r2SCAN+rVV10 predicts that K₂N₃Re (Cmcm) has a total magnetic moment of 0.00 μB per formula unit.

DFT-PBE gives Ni3Sn4 (C2/m) a magnetic moment of 0.00 μB/formula unit.

DFT-HSE06 gives CrN₃NbZr (I4mm) (remark: another spin order may be lower) a net moment per formula unit of 2.46 μB.

DFT-r2SCAN predicts that Ba5Ag2Au2 (Cmce) has a magnetic moment per formula unit of 0.00 μB.

HSEsol predicts that Be₄O₇Te (P6₃mc) has a magnetic moment of 0.00 μB per formula unit.

r2SCAN+rVV10 predicts that irarsite (AsIrS) (P2₁3) has a total magnetic moment of 0.00 μB per formula unit.

r2SCAN-L predicts that Cl₂F₂KTi (P4/mmm) (remark: another spin order may be lower) has a total magnetic moment of 1.00 μB/formula unit.

DFT-r2SCAN gives Al₂Co₃Cu (P3m1) (remark: another spin order may be lower) a magnetic moment of 4.76 μB per formula unit.

DFT-r2SCAN predicts that Al₃CaFe₂ (P4/mmm) (remark: another spin order may be lower) has a magnetic moment of 4.55 μB per formula unit.

r2SCAN-L predicts that BaO₆PtRu (P-31c) (remark: another spin order may be lower) has a total magnetic moment per formula unit of 2.00 μB.

r2SCAN+U+rVV10 gives CsRbFeCl4 (P-1) a net moment per formula unit of 0.00 μB.

r2SCAN+U+rVV10 predicts that Cl₆MgTiTl (Cc) has a magnetic moment per formula unit of 1.00 μB.

DFT-r2SCAN gives EuGa₂ (Imma) a magnetic moment of 7.09 μB per formula unit.

PBE+U predicts that FeO₃V (R3c) has a total magnetic moment of 0.00 μB per formula unit.

r2SCAN+rVV10 predicts that Cs₄GeTe₄ (P-43n) has a net magnetic moment of 0.00 μB/formula unit.

DFT-PBEsol predicts that CePt₂Zn₃ (P6/mmm) (remark: another spin order may be lower) has a total magnetic moment of 0.58 μB/formula unit.

DFT-r2SCAN predicts that AcOCl (P4/nmm) has a total spin moment of 0.00 μB/formula unit.

r2SCAN+rVV10 gives PbPdO₂ (lead palladium oxide) (Imma) a net magnetic moment per f.u. of 0.00 μB.

DFT-PBEsol gives B₂V₃ (P4/mbm) a net magnetic moment of 0.00 μB per formula unit.

mBEEF predicts that Ti5Ru3 (Im-3m) (remark: other calculations of this phase find no net moment) has a net moment per formula unit of 3.04 μB.

DFT-HSE06 gives AlInO₆W (P4₂nm) a magnetic moment of 0.00 μB per formula unit.

DFT-r2SCAN predicts that BBe₂Mo₂N₅ (R3m) has a magnetic moment of 0.00 μB per formula unit.

DFT-PBE predicts that F₆NiPdRb₂ (Fm-3m) has a magnetic moment of 0.00 μB per formula unit.

DFT-r2SCAN predicts that PdRu2O4 (P-1) has a total magnetic moment of 0.00 μB per formula unit.